Na$_{2}$(SH)I in P2$_{1}$/m, monoclinic was studied in r²SCAN, where its elastic constant (C44) equals 10.4 GPa, its elastic constant (C55) equals 12.1 GPa, its elastic constant (C66) equals 10.7 GPa, its elastic constant (C15) equals -1.9 GPa, its elastic constant (C25) equals 0.2 GPa and its elastic constant (C35) equals 0.4 GPa.
Within r²SCAN, BaSrTi2O6 in Imm2 is found to have a lattice constant a of 5.614 Å, a lattice constant b of 7.898 Å, a lattice constant c of 5.626 Å, a density of 5.547 g/cm³ and a mean distance to the nearest neighbour of 2.080 Å.
Ba2Ca3Au4 in P21/c was studied in r²SCAN, where its states at Fermi level with spin-orbit coupling equals 0.52 per eV per atom.
SmCrO3 in Pnma was studied in rev-vdW-DF2 (remark: 4f moments left out), where its spin moment of Cr equals 2.23 μB.
KCeCuTe4 in P4/nmm was studied in r2SCAN+rVV10, where its field gradient Vzz (K) equals 0.06 ×10²¹ V/m², its field gradient's asymmetry (K) equals 0.00, its quadrupole coupling size (K) equals 0.088 MHz, its highest NQR line (K) equals 0.044 MHz, its field gradient Vzz (Cu) equals 1.91 ×10²¹ V/m² and its field gradient's asymmetry (Cu) equals 0.00.
PdSn$_{4}$/4H-SiC(000$\bar{1}$) was studied in r²SCAN, where its interface energy equals 1.43 J/m².
Fm-3m MgO(100) on P63mc BeO(10-10) was studied in r2SCAN+rVV10, where its work of separation equals 0.851 J/m², its shortest distance across equals 1.80 Å and its interface dipole equals -1.70 eV.
Within r²SCAN, Ir$_{11}$Pt$_{2}$CdSn$_{12}$Bi$_{2}$ in P$\bar{3}$m1, trigonal is found to have a formation energy of -0.24 eV per atom.
Within r2SCAN+rVV10, BaAuI$_{6}$ in P$\bar{1}$, triclinic is found to have a states at Fermi level with spin-orbit coupling of 0.15 per eV per atom.
Within r2SCAN with HSE06 band edges, a substitutional sulfur impurity at the nitrogen site in BaSi$_{2}$O$_{2}$N$_{2}$ in Pbcn, orthorhombic (at the defect's most favorable μ limit) is found to have a formation energy with Fermi level at valence band top (charge 0) of 5.47 eV and a formation energy with Fermi level at valence band top (charge -1) of 10.17 eV.
Within r²SCAN, Pb4Sn2Ta2O13 in Imm2 is found to have an electron effective mass of 0.36 electron masses.
sulvanite-type copper vanadium telluride was studied in r2SCAN + spin-orbit coupling (remark: The undoped crystal's own electrons and holes change the coefficient by 10 μV/K or more up to 10¹⁸ per cm³ at 600 K and up to 10¹⁹ at 900 K, and the second set's often at heavier doping and lower temperature too. Those values hang on the gap, and on giving electrons and holes the same relaxation time. r2SCAN usually makes a gap too narrow. HSE06 gives these bands a gap of 1.00 eV), where its undoped Seebeck coefficient (600 K) equals 388 μV/K and its undoped Seebeck coefficient (900 K) equals 281 μV/K.
Within r²SCAN, Y3As2S in Immm is found to have a phonon-limited resistivity at 300 K of 17.0 μΩ cm.
Conduction electrons in monoclinic Bi2 Ir1 in No. 14 was studied in HSE06 + spin-orbit coupling, where its highest power factor over relaxation time (with a coefficient of at least 100 microvolt per K, 300 K) equals 2.2 ×10¹⁰ W/(m K² s) and its highest power factor over relaxation time (with a coefficient of at least 100 microvolt per K, 600 K) equals 39 ×10¹⁰ W/(m K² s).
P21/c La2SiO5(100) on F-43m BeS(110) was studied in r2SCAN+rVV10 with HSE06 band edges, where its valence offset (film less substrate) equals -0.761 eV and its conduction offset (film less substrate) equals 1.40 eV.
KNa$_{2}$TlF$_{6}$ in R3, rhombohedral was studied in r2SCAN + spin-orbit coupling, where its r2SCAN gap with the coupling equals 4.14 eV.
Fe$_{2}$Pd$_{6}$Pt in P2$_{1}$/c, monoclinic was studied in r²SCAN, where its sizes of spin moments (with spin-orbit coupling, Fe) equals 3.47 μB, its sizes of spin moments (with spin-orbit coupling, Pd) equals 0.30 μB, its sizes of spin moments (with spin-orbit coupling, Pt) equals 0.33 μB and its net spin moment (with spin-orbit coupling) equals 8.88 μB per formula unit.
Within r²SCAN, Ti8Zn2C3N3 in P-3m1 is found to have a reflectance (450 nm) of 48 %, a reflectance (550 nm) of 50 %, a reflectance (633 nm) of 51 % and a reflectance (650 nm) of 51 %.
Conduction-band electrons in Ba$_{2}$TiSe$_{4}$ in P2$_{1}$/m, monoclinic was studied in r2SCAN + spin-orbit coupling, where its Seebeck coefficient at 300 K (doping 1e+18 per cm³) equals -615 μV/K, its Seebeck coefficient at 300 K (doping 1e+19 per cm³) equals -417 μV/K, its Seebeck coefficient at 300 K (doping 1e+20 per cm³) equals -220 μV/K and its Seebeck coefficient at 300 K (doping 1e+21 per cm³) equals -44 μV/K.
Within r²SCAN, CaAg$_{4}$As$_{2}$ in R$\bar{3}$m, rhombohedral is found to have a nearest neighbours (Ag–As) of 2.67 Å and a nearest neighbours (Ca–As) of 3.12 Å.
Within HISS, Hf$_{2}$GeN$_{4}$ in P$\bar{3}$m1, trigonal is found to have a calculated band gap of 1.60 eV.
monoclinic In1 P1 S2 Se2 in No. 5 was studied in r2SCAN and r2SCAN+rVV10, where its highest polar longitudinal frequency equals 563 cm-1.
A neutral calcium vacancy defect in CaScGa in P4/nmm, tetragonal (24 atoms per supercell, pure elements as reference) was studied in vdW-DF-cx (remark: doubtful: it includes the strain energy of another functional's geometry), where its formation energy equals 2.71 eV.
NiCu$_{2}$Sn$_{4}$ in C2/m, monoclinic was studied in r²SCAN, where its colour CIELAB (L*) equals 86, its colour CIELAB (a*) equals 1, its colour CIELAB (b*) equals 0.00 and its colour CIELAB (C*) equals 1.